Calculated properties

1. hexagonal perovskite Ba5Nb4O15, neutral vacancy on the Nb sublattice, Nb-rich growth conditions, 2c site at fractional coordinates (0, 0, 0.32): r²SCAN unrelaxed defect formation energy 18.36 eV, net moment change 1 μ_B
2. Ba2Pt in R-3m, neutral Ba vacancy, Ba-rich: r²SCAN+rVV10 unrelaxed defect formation energy 2.66 eV, net moment change 0.0 μ_B
3. GeAs4Se8 in F-43m, no. 216, neutral vacancy on the As sublattice, As-rich limit: r²SCAN+rVV10 unrelaxed defect formation energy 2.71 eV
4. La5Ni2Al3 in Cmcm, neutral Ni vacancy, Ni-rich: r²SCAN unrelaxed defect formation energy 1.41 eV, net moment change 0.0 μ_B
5. Heusler YAu2In, neutral vacancy on the Au sublattice, Au-rich limit: r²SCAN unrelaxed defect formation energy 0.93 eV
6. BiCu3S4 in I-42m, no. 121, neutral vacancy on the Bi sublattice, Bi-rich limit: r²SCAN unrelaxed defect formation energy 2.91 eV
7. ScGe in Cmcm, neutral Sc vacancy, Sc-rich: r²SCAN unrelaxed defect formation energy 3.11 eV, net moment change 0.0 μ_B
8. HfRuRhSn in F-43m, no. 216, neutral vacancy on the Ru sublattice, Ru-rich limit: r²SCAN unrelaxed defect formation energy 0.33 eV
9. rubidium beryllium borate fluoride in R-3c, no. 167, neutral vacancy on the B sublattice, B-rich limit: r²SCAN unrelaxed defect formation energy 12.20 eV, net moment change 1 μ_B
10. C34H18O20Sr5 in P-1, no. 2, neutral vacancy on the O sublattice, O-rich chemical potentials, position 2i, (x, y, z) = (0.27, 0.04, 0.85): r²SCAN+rVV10 unrelaxed defect formation energy 5.25 eV, net moment change 0.0 μ_B
11. La4NS3Cl3 in P6_3mc, no. 186, neutral vacancy on the S sublattice, S-rich limit: r²SCAN unrelaxed defect formation energy 4.77 eV, net moment change 0.0 μ_B
12. dichromium boride in I4/mcm, no. 140, neutral vacancy on the Cr sublattice, Cr-rich limit: r²SCAN unrelaxed defect formation energy 3.12 eV, net moment change 0.0 μ_B
13. Mg30CdZnO32 in P4/mmm, no. 123, neutral vacancy on the O sublattice, O-rich environment, lattice site 2h, frac. coords 0.5 0.5 0.26: r²SCAN unrelaxed defect formation energy 6.05 eV, net moment change 0.0 μ_B
14. Rb2LuSi4O10F in P2_1/m, no. 11, neutral vacancy on the F sublattice, Wyckoff position 2e at (0.32, 0.25, 0.75), F-rich limit: r²SCAN unrelaxed defect formation energy 6.88 eV, net moment change 1 μ_B
15. YZnAsO in P4/nmm, no. 129, neutral vacancy on the Zn sublattice, Zn-rich limit: r²SCAN unrelaxed defect formation energy 1.51 eV, net moment change 0.0 μ_B
16. anti-ThCr2Si2-type La2BiO2, neutral vacancy on the O sublattice, O-rich limit: r²SCAN unrelaxed defect formation energy 6.52 eV